{"compound": "BaS2O7 (barium pyrosulfate)", "space_group": "P-1", "method": "DFT-r2SCAN", "volume of the unit cell (20 atoms) [Å³]": 380.4}
{"compound": "Mg4Al3GaAs4O4", "space_group": "P1", "method": "DFT-r2SCAN", "volume of the unit cell [Å³]": 267.0, "number of formula units Z": 1}
{"compound": "ordered Mg0.5Zn0.5Se", "space_group": "R3m", "method": "PET-OMAD-S (machine-learned potential)", "volume of the unit cell (hexagonal axes, 12 atoms) [Å³]": 290.7}
{"compound": "CsZr2Au3Ga3", "space_group": "P-6m2", "method": "r2SCAN+rVV10", "cell volume V (9 atoms) [Å³]": 204.8, "volume per atom [Å³]": 22.75}
{"compound": "LaTlSSe", "space_group": "R3m", "method": "DFT-PBE", "volume of the conventional unit cell (hexagonal axes) [Å³]": 374.9, "number of formula units Z": 3, "volume per atom [Å³]": 31.24}
{"compound": "ScAlN2", "space_group": "C2/m", "method": "PET-MAD-S 1.6 (machine-learned potential)", "unit cell volume [Å³]": 184.9, "number of formula units Z": 4}
{"compound": "In3GaN4", "space_group": "R-3m", "method": "DFT-HSE06", "unit cell volume (hexagonal axes, 24 atoms) [Å³]": 281.0}
{"compound": "LaPd2Ga3", "space_group": "P6/mmm", "method": "MACE-MPA-0 (machine-learned potential)", "cell volume V [Å³]": 114.0, "number of formula units Z": 1, "volume per atom [Å³]": 19.00}
{"compound": "ordered Hf0.5Ti0.25Zr0.25N", "space_group": "P2/m", "method": "r2SCAN+SOC", "cell volume V (8 atoms) [Å³]": 90.08, "volume per atom [Å³]": 11.26}
{"compound": "CuI (cuprous iodide)", "space_group": "P3m1", "method": "GFN1-xTB (tight binding)", "remark": "doubtful: it relaxed to a cell whose proportions differ from the given one's by over 8%", "unit-cell volume [Å³]": 353.8, "number of atoms in the cell": 12, "volume per atom [Å³]": 29.48}
{"compound": "SnWO4", "space_group": "Cc", "method": "DFT-r2SCAN", "volume of the conventional unit cell (24 atoms) [Å³]": 331.2}
{"compound": "Pt2CoAl2", "space_group": "I4/mmm", "method": "r2SCAN+rVV10", "volume of the unit cell (10 atoms) [Å³]": 141.2}
{"compound": "CaAg2Si2", "space_group": "P4/nmm", "method": "DFT-r2SCAN", "cell volume V (10 atoms) [Å³]": 192.9}
{"compound": "rock salt niobium(IV) carbide", "space_group": "Fm-3m", "method": "DFT-PBE", "volume of the conventional unit cell [Å³]": 90.99, "number of atoms in the cell": 8}
{"compound": "double perovskite Sr2MgReO6", "method": "DFT-PBE", "volume of the conventional unit cell (20 atoms) [Å³]": 251.8}
{"compound": "PbSiN2", "space_group": "I-42d", "method": "DFT-PBEsol", "volume of the conventional unit cell (16 atoms) [Å³]": 215.5}
{"compound": "Zn2InCrS5", "space_group": "Cm", "method": "r2SCAN+rVV10", "conventional cell volume (144 atoms) [Å³]": 2844}
{"compound": "Ga7As2Sb5", "space_group": "R3m", "method": "DFT-PBE", "conventional cell volume (hexagonal axes) [Å³]": 1186, "number of formula units Z": 3}
{"compound": "TiNbCuAl5", "space_group": "P4/mmm", "method": "DFT-PBEsol", "volume of the conventional unit cell (Z = 1) [Å³]": 122.7, "volume per atom [Å³]": 15.34}
{"compound": "Mg5Ga2 (pentamagnesium digallide)", "space_group": "Ibam", "method": "DFT-PBE", "cell volume V [Å³]": 580.4, "number of atoms in the cell": 28, "volume per atom [Å³]": 20.73}
{"compound": "Pb4CdSnS6", "space_group": "P2/m", "method": "DFT-HSE06", "conventional cell volume [Å³]": 301.8, "number of atoms in the cell": 12, "volume per atom [Å³]": 25.15}
{"compound": "Rb3NbSe4", "space_group": "I-43m", "method": "DFT (LDA)", "volume of the conventional unit cell [Å³]": 513.4, "number of atoms in the cell": 16}
{"compound": "YAgAu2", "space_group": "P4/mmm", "method": "DFT-r2SCAN", "unit cell volume (4 atoms) [Å³]": 81.49}
{"compound": "pyrochlore terbium ruthenate", "method": "DFT-r2SCAN", "unit cell volume (Z = 8) [Å³]": 1053, "volume per atom [Å³]": 11.97}